Simulation summary

Nb0.57Ti0.43O2.285 glass was studied in r²SCAN+rVV10 (remark: a learned potential made the glass), where its lattice vibrational entropy at 300 K equals 2.23 k_B per atom and its zero-point energy equals 72.9 meV per atom.

glassy Co0.55Hf0.18Sc0.05B0.22 was studied in r²SCAN (remark: a learned potential made the glass), where its lattice vibrational entropy at 300 K equals 3.27 k_B per atom and its zero-point energy equals 47.4 meV per atom.

amorphous As35Sb31Se21Te13 was studied in r²SCAN+rVV10 (remark: a learned potential made the glass), where its lattice vibrational entropy at 300 K equals 5.32 k_B per atom and its zero-point energy equals 22.5 meV per atom.

Al0.49Zr0.2K0.17B0.14O1.43 glass was studied in r²SCAN+rVV10 (remark: a learned potential made the glass), where its lattice vibrational entropy at 300 K equals 2.08 k_B per atom and its zero-point energy equals 85.3 meV per atom.

Within r²SCAN+rVV10, Si0.77Al0.23O1.885 glass (remark: a learned potential made the glass; the cells have voids) is found to have a lattice vibrational entropy at 300 K of 1.70 k_B per atom and a zero-point energy of 102 meV per atom.

In0.19Te0.81 glass was studied in r²SCAN+rVV10 (remark: a learned potential made the glass), where its lattice vibrational entropy at 300 K equals 6.10 k_B per atom and its zero-point energy equals 16.9 meV per atom.

In0.52Zn0.48O1.26 glass was studied in r²SCAN+rVV10 (remark: a learned potential made the glass), where its lattice vibrational entropy at 300 K equals 2.79 k_B per atom and its zero-point energy equals 58.1 meV per atom.

Within r²SCAN+rVV10, amorphous 83.7SiO2-10.5Y2O3-5.8Al2O3 (mol%) (remark: a learned potential made the glass) is found to have a lattice vibrational entropy at 300 K of 1.84 k_B per atom and a zero-point energy of 96.3 meV per atom.

Within r²SCAN+rVV10, C-H glass (22 at.% H, balance C, 1.854 g/cm3) (remark: a learned potential made the glass) is found to have a lattice vibrational entropy at 300 K of 0.695 k_B per atom and a zero-point energy of 195 meV per atom.

Ge0.06Sb0.06Te0.88 glass was studied in r²SCAN+rVV10 (remark: a learned potential made the glass), where its lattice vibrational entropy at 300 K equals 6.16 k_B per atom and its zero-point energy equals 16.7 meV per atom.

Within r²SCAN+rVV10, SiAlCaBOxNy glass (Si:Al:Ca:B = 38:27:19:16, O:N = 62:38) (remark: a learned potential made the glass) is found to have a lattice vibrational entropy at 300 K of 1.66 k_B per atom and a zero-point energy of 99.9 meV per atom.

Within r²SCAN+rVV10, ZrHfSiOxNy glass (Zr:Hf:Si = 53:32:15, O:N = 62:38) (remark: a learned potential made the glass) is found to have a lattice vibrational entropy at 300 K of 2.24 k_B per atom and a zero-point energy of 73.9 meV per atom.

Within r²SCAN+rVV10, AlLaOxNy glass (Al:La = 58:42, O:N = 53:47) (remark: a learned potential made the glass) is found to have a lattice vibrational entropy at 300 K of 2.29 k_B per atom and a zero-point energy of 73.4 meV per atom.

amorphous Si56La35Sr9 oxide was studied in r²SCAN+rVV10 (remark: a learned potential made the glass), where its lattice vibrational entropy at 300 K equals 2.30 k_B per atom and its zero-point energy equals 82.7 meV per atom.

Within r²SCAN+rVV10, Ge0.15Te0.1Se0.75 glass (remark: a learned potential made the glass) is found to have a lattice vibrational entropy at 300 K of 5.18 k_B per atom and a zero-point energy of 25.5 meV per atom.

Within r²SCAN, amorphous Co80B10Si10 (remark: a learned potential made the glass; some cells are partly ordered) is found to have a lattice vibrational entropy at 300 K of 3.19 k_B per atom and a zero-point energy of 44.7 meV per atom.